monoclinic PdGeO4 [C2/m], Ge self-interstitial
functional: r2SCAN+rVV10 with HSE06 band edges
remark: further charges may be stable
number of unpaired electrons per defect of charge +4: 0.00
number of unpaired electrons per defect of charge +3: 1

hexagonal Na6MgS4 [P63mc], vanadium at the Mg position
functional: r2SCAN with HSE06 band edges
number of unpaired electrons per defect of charge +3: 0.00
number of unpaired electrons per defect of charge +2: 1
number of unpaired electrons per defect of charge +1: 2
number of unpaired electrons per defect of charge 0: 3

monoclinic BaZn2(AsO4)2 [P21/c], Si at the As position, site multiplicity 4, Wyckoff letter e, coordinates 0.06 0.09 0.74
functional: r2SCAN with HSE06 band edges
remark: further charges may be stable
number of unpaired electrons per defect of charge 0: 1
number of unpaired electrons per defect of charge -1: 0.00

rhombohedral lanthanum oxide fluoride, F monovacancy
functional: r2SCAN with HSE06 band edges
number of unpaired electrons per defect of charge +1: 0.00
number of unpaired electrons per defect of charge 0: 1
number of unpaired electrons per defect of charge -1: 0.00

BaSiO3 [R-3m], Al on Si's site, site 6c at 0 0 0.38
functional: r2SCAN with HSE06 band edges
remark: further charges may be stable; Its formation energy is below zero at every Fermi level, so either the crystal takes up this defect in bulk, or a competing phase that would limit it isn't listed
number of unpaired electrons per defect of charge 0: 1
number of unpaired electrons per defect of charge -1: 0.00

rhombohedral ordered ZnSe0.25S0.75 [R3m], Ni at the Zn position, 3a position with (x, y, z) = (0, 0, 0)
functional: r2SCAN with HSE06 band edges
number of unpaired electrons per defect of charge +1: 3
number of unpaired electrons per defect of charge 0: 2
number of unpaired electrons per defect of charge -1: 1

K2GeSe3 [P-1], K vacancy, site 2i at 0.1 0.2 0.12
functional: r2SCAN+rVV10 with HSE06 band edges
remark: further charges may be stable
number of unpaired electrons per defect of charge 0: 1
number of unpaired electrons per defect of charge -1: 0.00

rhombohedral Zn3In2Se6 [R3], In monovacancy, 3a position with (x, y, z) = (0, 0, 0.5)
functional: r2SCAN+rVV10 with HSE06 band edges
remark: further charges may be stable
number of unpaired electrons per defect of charge +2: 1
number of unpaired electrons per defect of charge +1: 0.00
number of unpaired electrons per defect of charge 0: 1
number of unpaired electrons per defect of charge -1: 0.00
number of unpaired electrons per defect of charge -2: 1
number of unpaired electrons per defect of charge -3: 0.00